* C14H14N8NiO2 (P21/c): r2SCAN+rVV10 pressure derivative of the band gap -24.8 meV/GPa, computed bandgap volume deformation potential α_V 0.35 eV, computed volume deformation potential of the minimum direct band gap 0.35 eV, volume dependence of the magnetic moment, ∂ln m/∂ln V -0.01, bulk modulus 14.1 GPa
* CrNb₄Si₃ (I4/mcm, No. 140), (100) slab, treated as non-magnetic: DFT (PBEsol) work function 4.27 eV
* CeCo₄EuSi₄ (P4/mmm, No. 123): r2SCAN meta-GGA nearest-neighbour bond length d(Co–Si) 2.27 Å, nearest-neighbour bond length d(Ce–Co) 3.10 Å, nearest-neighbour bond length d(Eu–Si) 3.12 Å
* TiN(001) on YOF(0001) (rhombohedral oxyfluoride structure): r2SCAN+rVV10 (remark: this method failed a lab check: a work of adhesion's change between two substrates) angle of contact 138 deg
* C6H18Cl3InO3S3 (P-1): r2SCAN+rVV10 avg. Bader charge (In) 1.89 e, avg. Bader charge (H) 0.09 e, avg. Bader charge (C) -0.20 e, avg. Bader charge (O) -1.32 e, avg. Bader charge (S) 1.22 e, avg. Bader charge (Cl) -0.69 e
* RbBeCl3 (Cmc21): HSE06 hybrid DFT computed E_g 6.70 eV
* Sc3In2N5 (Immm), +3% biaxial strain in the (100) plane, other dimensions held: DFT (PBEsol) (remark: doubtful) one-third of the trace of the high-frequency dielectric tensor 10.47, n_avg (long-wavelength limit, mean over directions) 3.236
* HfNiO₆Pt (P4₂nm, No. 102): r2SCAN+U square root of the per-axis mean-square displacement (MSD) of Ni at 298 K 0.064 Å, square root of the per-axis mean-square displacement (MSD) of Pt at 298 K 0.055 Å, square root of the per-axis mean-square displacement (MSD) of Hf at 298 K 0.071 Å, square root of the per-axis mean-square displacement (MSD) of O at 298 K 0.080 Å
* BrCl₄U (P1̄, No. 2): HSE06 hybrid DFT computed minimum direct band gap 2.66 eV
* CaCu₂O₄ (I4₁/a, No. 88): HSE06 hybrid DFT computed minimum direct band gap 2.34 eV
* HfLuN (P6̄m2, No. 187), using the ScHfN cell parameters: DFT (PBEsol) minimum optical phonon frequency ω_min at the Γ point (imaginary modes negative) 55.19 cm⁻¹
* AuFrSe (Cmcm, No. 63), using the FrAuS cell parameters: r2SCAN+D3(BJ)-ATM minimum optical phonon frequency ω_min at the Γ point (imaginary modes negative) 14.59 cm⁻¹, one-third of the trace of the high-frequency dielectric tensor 4.769, n_avg (long-wavelength limit, mean over directions) 2.184